Cs3TlO2 in Pmmn was studied in r²SCAN+rVV10, where its in-plane electron effective mass equals 0.68 m0, its electron DOS mass mde equals 3.0 m0, its effective conduction band density of states (300 K) equals 1.3e+20 cm^-3, its energy difference between the first and second conduction bands equals 0.00 eV, its mh* equals 3.0 m0 and its in-plane effective mass of holes equals 2.8 m0.
Within r2SCAN meta-GGA, Ta4NbS8 in P63/mmc is found to have a Nb-site μ_spin magnitude (incl. SOC) of 1.02 μB and a net spin moment μS from a spin-orbit calculation of 1.57 μB per formula unit.
Cu substituting for Ni (Cu_{Ni}) (next to 8 Al and 6 Ni) in RuNi3Al4 in P4/mmm (1 in every 12 substituted) was studied in GGA-PBEsol, where its substitutional energy equals 0.79 eV.
Within r²SCAN shifted to the HSE06 gap, CuZnTi(PO4)3 in R3c is found to have a n(E ⊥ c) at 589 nm of 2.33 and a real part of the refractive index for E ∥ c at 589 nm of 2.37.
Within HSE06 hybrid DFT, HgCo(CO3)2 in R-3 is found to have a magnitude of the largest Co magnetic moment within atomic spheres of 2.66 μB.
Within r2SCAN meta-GGA, Sr10MgRu4O20 in I4/m is found to have an elastic stiffness constant C11 of 242 GPa, an elastic stiffness constant C12 of 87.2 GPa, an elastic stiffness constant C13 of 76.2 GPa, an elastic stiffness constant C33 of 241 GPa, an elastic stiffness constant C44 of 66.8 GPa and an elastic stiffness constant C66 of 85.7 GPa.
Within r²SCAN+D3(BJ), Br substituting for S (Br_{S}) (next to 2 Cd and 2 Zn) in Mg2CdZn3S6 in Cm (1 in every 12 substituted) is found to have a substitutional energy of 1.90 eV.
Rb2TiBrCl5 in I4mm (uniaxial [110] strain of +1.5%) was studied in GGA-PBEsol, where its cell volume per atom equals 27.9 Å³ per atom.
Within r²SCAN+rVV10, the Td-MoTe2–1L-GeS interface is found to have a Wad (unrelaxed) of 0.311 J/m2, a height of the monolayer above the substrate surface of 3.178 Å, a work function Φ of the contact of 4.787 eV and a shift of the vacuum level caused by the 2D overlayer of 0.049 eV.
Sr3Mg6In5 in Immm was studied in r2SCAN meta-GGA, where its superconducting pairing gap equals 0.20 meV, its relative variation of the superconducting energy gap Δ equals 40 %, its London penetration depth λL equals 72 nm, its coherence length equals 310 nm, its γ (with electron-phonon mass enhancement) equals 28 mJ/(K² mol of formula units) and its N(EF) for both spins equals 0.55 per eV per atom.
Sr3Mn2O6 in I4/mmm was studied in r²SCAN+U, where its energy offset ΔE to the next same-spin valence band equals 0.00 eV.
La2IrPdP2O2 in P-4m2 was studied in r2SCAN meta-GGA, where its CIE 1976 lightness equals 60, its a* (CIELAB colour) equals -11, its CIE 1976 b* coordinate equals -4 and its CIELAB chroma C* equals 11.
SrAgAl in P2_1/c was studied in r2SCAN meta-GGA (remark: metallic, and in good metals electrons carry most of the heat), where its bulk/shear modulus ratio equals 2.51, its vl equals 3.69 km s⁻¹, its shear sound velocity equals 1.88 km s⁻¹, its average sound velocity equals 2.11 km s⁻¹, its Debye characteristic temperature equals 212 K and its glass limit of κ_lat equals 0.47 W/(m·K).
Within r2SCAN meta-GGA, LaPd3Ge2 in P6_3/mmc is found to have a CIE 1976 lightness of 76, an a* (CIELAB colour) of 3, a CIE 1976 b* coordinate of 8 and a CIELAB chroma C* of 9.
SmBi2O4I in P4/mmm was studied in r2SCAN meta-GGA, where its average Bader volume of Sm equals 14.8 Å3, its average Bader volume of Bi equals 20.6 Å3, its average Bader volume of O equals 13.7 Å3 and its average Bader volume of I equals 40.7 Å3.
Within HSE06 hybrid DFT, C8H20Cl4N2Pb in P2_1/c is found to have a computed band gap of 3.89 eV.